{"compound": "BaTi12Tc10Bi2", "space_group": "P4/mmm", "method": "DFT-r2SCAN", "unit cell volume (Z = 1) [Å³]": 442.5, "volume per atom [Å³]": 17.70}
{"compound": "tetragonal PrMn2Ge2", "space_group": "I4/mmm", "method": "PBEsol+U", "volume of the unit cell [Å³]": 170.6, "number of atoms in the cell": 10}
{"compound": "monoclinic Ru2Ti2CN", "space_group": "Pm", "method": "DFT-PBEsol", "remark": "doubtful: it relaxed to a cell whose proportions differ from the given one's by over 8%", "volume of the unit cell [Å³]": 68.94, "number of formula units Z": 1}
{"compound": "cubic elemental iron", "space_group": "Fm-3m", "method": "DFT-PBEsol", "remark": "doubtful", "unit cell volume (4 atoms) [Å³]": 39.37}
{"compound": "MgZnS2", "space_group": "R3m", "method": "MACE-MPA-0 (machine-learned potential)", "unit-cell volume (hexagonal axes) [Å³]": 260.4, "number of atoms in the cell": 12}
{"compound": "hexagonal tin(IV) selenide", "space_group": "P6222", "method": "MACE-MPA-0 (machine-learned potential)", "remark": "doubtful: it relaxed to a cell whose proportions differ from the given one's by over 8%", "volume of the unit cell [Å³]": 394.2, "number of formula units Z": 3}
{"compound": "MgZnO2", "space_group": "R-3m", "method": "PET-MAD-S 1.6 (machine-learned potential)", "unit-cell volume (hexagonal axes) [Å³]": 114.4, "number of formula units Z": 3, "volume per atom [Å³]": 9.534}
{"compound": "trigonal AcHf2N3", "space_group": "P-3m1", "method": "DFT-PBEsol", "unit-cell volume [Å³]": 81.90, "number of atoms in the cell": 6}
{"compound": "trigonal Cr2WHfN4", "space_group": "P3m1", "method": "DFT-r2SCAN", "remark": "doubtful", "cell volume (Z = 2) [Å³]": 152.3}
{"compound": "InAlTe2I2", "space_group": "Pc", "method": "r2SCAN+rVV10", "unit cell volume [Å³]": 448.7, "number of atoms in the cell": 12}
{"compound": "monoclinic In4BAsP2Sb2", "space_group": "Cm", "method": "DFT-HSE06", "conventional cell volume [Å³]": 520.7, "number of atoms in the cell": 20}
{"compound": "CaZn2O3", "space_group": "I4/mmm", "method": "DFT-r2SCAN", "conventional cell volume [Å³]": 134.7, "number of formula units Z": 2, "volume per atom [Å³]": 11.22}
{"compound": "orthorhombic ZnAlPS", "space_group": "Pmn21", "method": "DFT-r2SCAN", "volume of the unit cell (Z = 2) [Å³]": 160.2}
{"compound": "hexagonal Ca3Ag3P2As", "space_group": "P-62m", "method": "DFT-PBEsol", "conventional cell volume (Z = 1) [Å³]": 176.9}
{"compound": "hexagonal CsFeF3", "space_group": "P63/mmc", "method": "PBE+U", "conventional cell volume (30 atoms) [Å³]": 510.3}
{"compound": "K2SnAs2S6", "space_group": "P-3", "method": "DFT-PBE", "cell volume (11 atoms) [Å³]": 294.9}